First-principles data

trigonal magnesium zinc oxide (MgZnO₂) in P3m1 was studied in PBEsol, where its unit cell volume equals 142.3 Å³ and its number of formula units Z equals 3.
Within SevenNet-l3i5 (machine-learned potential), D019 Ni₃Sn is found to have a unit cell volume (8 atoms) of 103.4 Å³ and a volume per atom of 12.92 Å³.